CaGeTe₂ (Pm, No. 6) was studied in r2SCAN and r2SCAN+rVV10, where its static k value equals 25.5.

NaTiO(PO₄) (P2₁/c, No. 14) was studied in r²SCAN, where its phonon contribution to the Helmholtz free energy (T = 50 K) equals 84 meV per atom, its phonon contribution to the Helmholtz free energy (T = 100 K) equals 83 meV per atom, its phonon contribution to the Helmholtz free energy (T = 200 K) equals 75 meV per atom, its phonon contribution to the Helmholtz free energy (T = 298 K) equals 61 meV per atom, its phonon contribution to the Helmholtz free energy (T = 600 K) equals -14 meV per atom and its phonon contribution to the Helmholtz free energy (T = 1000 K) equals -167 meV per atom.

Within r2SCAN+U, V2O3F3 (P1) is found to have a stiffness coefficient c44 of 51.5 GPa, a stiffness coefficient c55 of 57.1 GPa, a stiffness coefficient c66 of 56.9 GPa, a stiffness coefficient c14 of -18.2 GPa, a stiffness coefficient c15 of -1.2 GPa and a stiffness coefficient c16 of 3.1 GPa.

Within r2SCAN+U, NaCuMnCl₆ (P312, No. 149) is found to have a heat of formation of -1.23 eV atom⁻¹.

LaSc2Al (P4/mmm) was studied in r²SCAN, where its volume per atom equals 24.9 Å^3/atom.

Within r²SCAN, TlCuPu₂O₈ (Cmmm, No. 65) is found to have a Cu spin moment magnitude (with SOC) of 0.63 Bohr magnetons and a Pu spin moment magnitude (with SOC) of 2.15 Bohr magnetons.

CaMg₃Pd₂ (P6/mmm, No. 191) was studied in r²SCAN, where its Ca 3d PDOS at E_F (states/eV/Ca atom) equals 0.44 and its Pd 4d PDOS at E_F (states/eV/Pd atom) equals 0.10.

Ca₃Pd₂Pt (P4/mmm, No. 123) was studied in r²SCAN, where its volume per atom equals 21.3 Å^3/atom.

Y₂InTe₄ (P-3m1, No. 164) (non-spin-polarized) was studied in vdW-DF3-opt2, where its heat of formation equals -1.01 eV atom⁻¹.

Within HSE, NaMn2Cr3S8 (R3m) is found to have a theoretical smallest direct band-gap energy E_g,dir of 1.13 eV.

Within r²SCAN, W₂Fe₅SiB₂ (P4/mbm, No. 127) is found to have an EFG tensor eigenvalue V_zz for W of -23.2 ×10²¹ V/m², an asymmetry parameter of the electric field gradient at W of 0.98, an EFG tensor eigenvalue V_zz for Si of 1.38 ×10²¹ V/m², an asymmetry parameter of the electric field gradient at Si of 0.00, an EFG tensor eigenvalue V_zz for B of 0.10 ×10²¹ V/m² and an asymmetry parameter of the electric field gradient at B of 0.97.

CoPt2 (I41/amd) was studied in r²SCAN, where its worst-axis resistivity scaling figure of merit ρ_0 × λ equals 14.0 ×10⁻¹⁶ Ω m² and its current spin polarization equals 37 %.

A missing oxygen atom in TiGe₂O₆ (C2/c, No. 15) (8f lattice site located at 0.13, 0.52, 0.44) was studied in HSE (remark: further charges may be stable), where its (2+/0) level relative to the valence band maximum equals 2.94 eV, its (2+/0) level's depth below the conduction band minimum equals 2.19 eV, its (0/2-) level relative to the valence band maximum equals 4.74 eV and its (0/2-) level's depth below the conduction band minimum equals 0.38 eV.

Sc₆Al₂N (Fm-3m, No. 225) was studied in r²SCAN, where its incompressibility equals 83 GPa.

NaCoFeF₆ (P-31c, No. 163) was studied in HSE, where its theoretical smallest direct band-gap energy E_g,dir equals 3.29 eV.

Within r2SCAN+rVV10, C₁₈H₁₅ClN₂O₂ (P-1, No. 2) is found to have an E above hull of 215 meV per atom, a cohesive energy E_c of 5.15 eV atom⁻¹ and a volumetric mass density of 1.50 g/cm3.